Simulation summary

| Compound | Symmetry | System | Theory | Remark | Result | experimental value |
|---|---|---|---|---|---|---|
| V3(O2)F13 | P-1 | - | r2SCAN+U+rVV10 | - | density 2.97 g/cm³; energy above competing phases 74 meV/atom | - |
| ZrTiPd2Cu2Al2 | P-4m2 | - | DFT (r2SCAN) | - | density 7.361 g/cm³; mean distance to the nearest neighbour 2.660 Å; lattice constant a 4.369 Å; lattice constant c 6.298 Å; mean distance from the Zr site to its 14 nearest neighbours 2.908 Å | - |
| Nb3O5F4 | C2/m | - | r2SCAN+rVV10 | - | density 3.93 g/cm³; energy above competing phases 21 meV/atom; cohesive energy 6.29 eV/atom; states at Fermi level 0.29 per eV per atom | - |
| laitakarite (Bi4Se2S) | - | - | vdW-DF3-opt2 | - | density 8.19 g/cm³; energy above competing phases 7 meV/atom; states at Fermi level 0.10 per eV per atom | density 8.28 g/cm³ (laitakarite) |
| GdCu6O8Cl | Fm-3m | - | r2SCAN+U | - | density 5.91 g/cm³; energy above competing phases 3 meV/atom; states at Fermi level 0.19 per eV per atom | - |
| gamma′-trinickel aluminide | Pm-3m | - | DFT (r2SCAN) | - | density 7.69 g/cm³; energy above competing phases -34 meV/atom; cohesive energy 4.81 eV/atom; states at Fermi level 0.51 per eV per atom | density 7.5 g/cm³, cohesive energy 4.62 eV per atom (L1_2) |
| CuGa5O8 | F-43m | - | r2SCAN+U | - | density 6.22 g/cm³; energy above competing phases 72 meV/atom; states at Fermi level 0.05 per eV per atom | - |
| Sr2Mg2O(BO3)2 | R-3m | - | r2SCAN+rVV10 | - | density 2.95 g/cm³; energy above competing phases 249 meV/atom; cohesive energy 5.91 eV/atom | - |
| Zn3Ga4Al2 | P3m1 | - | DFT (r2SCAN) | - | density 5.90 g/cm³ | - |
| MgH2 | P-3m1 | - | r2SCAN+rVV10 | - | density 1.27 g/cm³; energy above competing phases 77 meV/atom; cohesive energy 2.36 eV/atom | MgH2 (P42/mnm): density 1.45 g/cm³, cohesive energy 2.27 eV per atom |
| Pt5SiSb | P4/mmm | - | DFT (r2SCAN) | - | density 16.55 g/cm³; energy above competing phases 58 meV/atom; cohesive energy 5.53 eV/atom; states at Fermi level 0.43 per eV per atom | - |
| LaLuH2O2S2 | Pm | - | hybrid DFT (HSE06) | - | density 5.155 g/cm³; mean distance to the nearest neighbour 1.764 Å; lattice constant a 5.533 Å; lattice constant b 4.013 Å; lattice constant c 6.525 Å; β of the conventional cell 113.6 ° | - |
| MgIn10Se10S6 | R3m | - | DFT (r2SCAN) | - | density 5.11 g/cm³; energy above competing phases 35 meV/atom; cohesive energy 3.30 eV/atom | - |
| amorphous W77Zr13B10 | - | - | DFT (r2SCAN) | a learned potential made the glass | density 15.7 g/cm³ | - |
| NiO2 (nickel(IV) oxide) | I4/m | - | r2SCAN+U | - | density 4.86 g/cm³; energy above competing phases 194 meV/atom | - |
| CaCuFeP2 | I-4m2 | - | DFT-PBEsol | not the ground state | density 5.099 g/cm³; mean distance to the nearest neighbour 2.426 Å; lattice constant a 3.856 Å; lattice constant c 9.698 Å; mean distance from the Cu site to its 4 nearest neighbours 2.288 Å | - |
| B2SeS2 | I-42d | no spin | r2SCAN+rVV10 | - | density 2.78 g/cm³; cohesive energy 4.67 eV/atom | - |
| Co7Pd | P-6m2 | - | DFT (r2SCAN) | - | density 9.54 g/cm³; cohesive energy 4.59 eV/atom; states at Fermi level 0.84 per eV per atom | - |
| Ba2SiSb6 | C2/c | - | DFT (r2SCAN) | - | density 5.03 g/cm³; energy above competing phases 180 meV/atom; cohesive energy 3.11 eV/atom | - |
| NiTi2Te4 | P-3m1 | - | r2SCAN+rVV10 | - | density 6.84 g/cm³; cohesive energy 4.19 eV/atom; states at Fermi level 0.384 per eV per atom | - |
| Fr2RbTaTe4 | I-42m | - | r2SCAN+rVV10 | elastically unstable | density 5.44 g/cm³ | - |
| NiZrSe5 | I4/mmm | - | r2SCAN+rVV10 | - | density 6.11 g/cm³; energy above competing phases 250 meV/atom; cohesive energy 4.09 eV/atom; states at Fermi level 0.55 per eV per atom | - |
| Ca3YPd4 | Im-3m | - | DFT (r2SCAN) | - | density 6.18 g/cm³; energy above competing phases 16 meV/atom; cohesive energy 4.07 eV/atom; states at Fermi level 0.30 per eV per atom | - |
| amorphous Hf0.86Al0.14O0.791N0.76 | - | - | r2SCAN+rVV10 | a learned potential made the glass | density 9.434 g/cm³; Young's modulus 167.878 GPa; mean coordination of the cations 5.730; mean bond length 2.108 Å; formation energy -2.648 eV/atom | - |
| Cu2Cr2O7 (cuprous dichromate) | C2/c | - | r2SCAN+U | - | density 4.10 g/cm³ | - |
| BaPbI4 | C2/m | - | r2SCAN+rVV10 | - | density 5.04 g/cm³; energy above competing phases 61 meV/atom; cohesive energy 3.21 eV/atom | - |
| LiCu2PSe4 | I-42m | - | DFT (r2SCAN) | - | density 4.702 g/cm³; mean distance to the nearest neighbour 2.331 Å; lattice constant a 5.736 Å; lattice constant c 10.33 Å; mean distance from the Li site to its 4 nearest neighbours 2.587 Å | - |
| ScInSe2 | R3m | - | DFT-PBEsol | - | density 5.427 g/cm³; mean distance to the nearest neighbour 2.814 Å; lattice constant a 3.827 Å; lattice constant c 22.99 Å; mean distance from Se to its 3 nearest neighbours 2.697 Å | - |
| CuCoO3 | R-3 | - | r2SCAN+U | - | density 6.31 g/cm³ | - |
| Cu2InGaTe4 | I-4 | - | DFT (r2SCAN) | - | density 5.92 g/cm³; energy above competing phases 4 meV/atom; cohesive energy 3.11 eV/atom | - |
| ordered Hg0.8Cd0.2Te | I-4m2 | - | DFT (r2SCAN) | - | density 7.254 g/cm³; mean distance to the nearest neighbour 2.846 Å; lattice constant a 4.664 Å; lattice constant c 32.69 Å; mean distance from the Hg site to its 4 nearest neighbours 2.849 Å | - |
| ScTaP2 | R-3m | - | DFT (r2SCAN) | - | density 6.992 g/cm³; mean distance to the nearest neighbour 2.558 Å; lattice constant a 3.625 Å; lattice constant c 18.02 Å; mean distance from the Ta site to its 6 nearest neighbours 2.540 Å | - |